Crystal, Symmetry, Theory, Result
monoclinic Pd3CaTe, P21/m, r2SCAN meta-GGA, unit cell volume 197.3 Å³; number of formula units Z 2
monoclinic AlScY2O6, P21/c, r2SCAN meta-GGA, conventional cell volume (20 atoms) 224.1 Å³; volume per atom 11.21 Å³
cubic AlIn3Sb4, P-43m, r2SCAN meta-GGA, conventional cell volume 269.0 Å³; number of formula units Z 1
cubic Cu2Ni, Fm-3m, GGA-PBEsol, unit cell volume (12 atoms) 157.9 Å³
tetragonal Y4SiGeS2, I-4m2, HSEsol, unit cell volume 361.7 Å³; number of atoms in the cell 16; volume per atom 22.60 Å³
Sc3Al3PNO6, Cm, MACE-MPA-0 (machine-learned potential), unit cell volume (28 atoms) 340.5 Å³; volume per atom 12.16 Å³
triclinic Ni2PO4F, P-1, r²SCAN+U, unit-cell volume 188.0 Å³; number of formula units Z 2
monoclinic AuAgICl, Cc, HSEsol, volume of the unit cell 496.6 Å³; number of atoms in the cell 16
orthorhombic ZrTa2AsP2, Amm2, r2SCAN meta-GGA, cell volume V 207.9 Å³; number of atoms in the cell 12
monoclinic Zn2CdSe3, Cc, MACE-MPA-0+D3(BJ) (machine-learned potential), conventional cell volume (Z = 4) 591.6 Å³
monoclinic Cs2CAs2, C2/m, HSE06 hybrid DFT, conventional cell volume (10 atoms) 413.7 Å³
orthorhombic Na6SeI, Amm2, r²SCAN+rVV10, volume of the conventional unit cell (16 atoms) 530.1 Å³; volume per atom 33.13 Å³
monoclinic Ni7Li3P4, C2/m, r2SCAN meta-GGA, unit cell volume (Z = 2) 329.3 Å³; volume per atom 11.76 Å³
trigonal Al6CuNiPt2, P3m1, HSE06 hybrid DFT, unit cell volume 150.9 Å³; number of atoms in the cell 10
cubic Pd4ScLi3, Im-3m, DFT-LDA, cell volume V (16 atoms) 214.7 Å³
monoclinic Zn4CuAg, C2/m, r²SCAN+SOC, volume of the unit cell 167.7 Å³; number of atoms in the cell 12